HISS gives monoclinic B3 K1 O9 Zn4 (P2/c) (r2SCAN-optimized structure) a calculated bandgap energy of 5.72 eV.

G0W0 with spin-orbit coupling predicts that monoclinic Cs1 O2 Sb1 (C2/c) has a calculated bandgap energy of 4.41 eV.

r2SCAN meta-GGA predicts that orthorhombic N1 O3 Sr2 Ta1 (Immm) has a calculated bandgap energy of 1.07 eV.

HSE06 hybrid DFT predicts that monoclinic Br8 Ga1 Np1 Sn2 (P2/m) has a calculated bandgap energy of 2.66 eV.